Calculated properties

CsCdP₃O₉ (Pnma, No. 62) was studied in DFT (r2SCAN), where its high-frequency edge of the phonon DOS equals 1354 1/cm, its ⟨ωph⟩ equals 479 1/cm, its Debye temperature from the mean lattice vibrational frequency equals 918 K, its largest phonon DOS gap equals 107 1/cm, its E_ZPE equals 89.0 meV/atom and its specific heat cv at 298 K equals 0.480 kJ/(kg K).